First-principles data

## tetragonal intermetallic Cr8Ru (I4/mmm, #139)
r²SCAN results
net magnetic moment μ: 0.00 μ_B/atom

## monoclinic nickel hafnium sulfide (NiHf2S4) (Cm, #8)
r²SCAN results
net magnetic moment μ: 0.00 μ_B/atom

## Be2SiS4 (P21)
r2SCAN+rVV10 results
net magnetic moment μ: 0.00 μ_B/atom

## triclinic Sr4Ca3HgCo4(PO4)8 (P1, #1)
r2SCAN+U results
net magnetic moment μ: 0.00 μ_B/atom

## MnTiVO4 (P4122)
r2SCAN+U results
net magnetic moment μ: 0.00 μ_B/atom

## CdTe (Pbca)
r2SCAN+rVV10 results
net magnetic moment μ: 0.00 μ_B/atom

## Nb2Be17 (R-3m)
r²SCAN results
net magnetic moment μ: 0.00 μ_B/atom

## hexagonal intermetallic TaMn2 (P6_3/mmc, #194)
r²SCAN results
net magnetic moment μ: 0.00 μ_B/atom

## CoAu2Pd (P4/mmm)
r²SCAN results
net magnetic moment μ: 0.52 μ_B/atom

## monoclinic Au4Ge3P5 (Pc, #7)
r²SCAN results
net magnetic moment μ: 0.00 μ_B/atom

## trigonal tungsten titanium sulfide (WTi2S6) (P-31m, #162)
PBEsol+SOC results
net magnetic moment μ: 0.15 μ_B/atom

## LaPt3As (P4/nmm)
r²SCAN results
net magnetic moment μ: 0.00 μ_B/atom

## L12 CoNi3 (Pm-3m)
r²SCAN results
net magnetic moment μ: 1.04 μ_B/atom
observed: CoNi3 (Fm-3m): saturation moment per atom 0.9 μB (extrapolated to 0 K and infinite field, magnetic induction)

## wolframite nickel(II) tungstate, pressurized to 6 GPa
GGA-PBEsol results
net magnetic moment μ: 0.33 μ_B/atom

## orthorhombic BaP4Te2 (Pnma, #62)
r2SCAN+rVV10 results
net magnetic moment μ: 0.00 μ_B/atom

## tetragonal Nb4SiSb2 (I4/mcm, #140)
r²SCAN results
net magnetic moment μ: 0.00 μ_B/atom

## orthorhombic manganese cobalt antimonide (MnCoSb2) (Pmma, #51)
r²SCAN results
net magnetic moment μ: 0.00 μ_B/atom

## monoclinic intermetallic Co5Ni (C2/m, #12)
r²SCAN results
net magnetic moment μ: 1.66 μ_B/atom

## cubic lithium nitride (Li3N) (Pm-3m, #221)
r²SCAN results
net magnetic moment μ: 0.00 μ_B/atom

## monoclinic K2CrP2S7 (C2/m, #12)
r2SCAN+rVV10 results
net magnetic moment μ: 0.00 μ_B/atom

## hexagonal tantalum chromium aluminum carbide (TaCrAlC) (P6_3mc, #186), (10-10) face, slab thickness = 12.9 Å
mBEEF results
net magnetic moment μ: 0.51 μ_B/atom

## hexagonal lithium hafnium vanadium nitride (Li2HfV6N9) (P6_322, #182)
r²SCAN results
remark: the magnetic order is undecided
net magnetic moment μ: 0.01 μ_B/atom

## YNi2P2 (I4/mmm)
r²SCAN results
net magnetic moment μ: 0.00 μ_B/atom

## trigonal Nd2TeS2 (P-3m1, #164)
r²SCAN results
remark: 4f moments left out
net magnetic moment μ: 0.00 μ_B/atom